First-principles data

FeIrN4 [P21212] by PET-OMat-S (machine-learned potential) → cell volume V 102.3 Å³, number of atoms in the cell 12, volume per atom 8.523 Å³
Cs3TlMn2Br8 [P-3m1] by r²SCAN+U+rVV10 → cell volume V 549.2 Å³, number of atoms in the cell 14
Ti2ZnGa [P4/mmm] by HSE06 → cell volume V 61.75 Å³, number of atoms in the cell 4
Co2PtCu4 [R3m] by PBEsol → cell volume V (hexagonal axes, 21 atoms) 249.0 Å³, volume per atom 11.86 Å³
Cd4S3Se [I4/mmm] by PBEsol → cell volume V 325.1 Å³, number of formula units Z 2
PdTi [P4/mmm] by PBEsol → cell volume V 29.85 Å³, number of atoms in the cell 2
AgNOF4 [P21/c] by HSE06 → cell volume V 425.9 Å³, number of formula units Z 4, volume per atom 15.21 Å³
In2AlSe4 [I-4] by PET-MAD-S 1.6 (machine-learned potential) → cell volume V (Z = 2) 408.5 Å³